r²SCAN+rVV10 with independent particles and HSE06's gap run on chalcopyrite copper gallium telluride finished: electronic permittivity by independent particles = 10.16, spread of the onset of absorption between polarisations = 0.03 eV, limiting solar efficiency of a film 500 nm thick = 30.6 %, absorption coefficient at 589 nm = 7.45 per μm [measured: electronic permittivity = 8 (chalcopyrite, from refractive index squared)]
r²SCAN run on MnPdAs (P-62m) finished: magnetisation = 0.98 T, size of the spin polarisation at Fermi level = 75 %
GGA-PBE run on BaRu4Si2B2 (P-4) finished: theoretical band gap = 0.0 eV
Boltzmann equation in PET-MAD, on a structure that the potential relaxed and DFT didn't run on delta-tantalum oxynitride, temperature: 300 finished: mean lattice thermal conductivity at 300 K by the Boltzmann equation in a learned potential = 8.02 W/(m K), lattice thermal conductivity in its best direction at 300 K by the Boltzmann equation in a learned potential = 10.48 W/(m K), lattice thermal conductivity in its worst direction at 300 K by the Boltzmann equation in a learned potential = 3.10 W/(m K), ratio of the best direction's lattice thermal conductivity to the worst's at 300 K by the Boltzmann equation in a learned potential = 3.38, mean lattice thermal conductivity with one isotope of each element at 300 K by the Boltzmann equation in a learned potential = 8.02 W/(m K), mean width of the phonons, as a share of their frequency, at 300 K by the Boltzmann equation in a learned potential = 3.5 %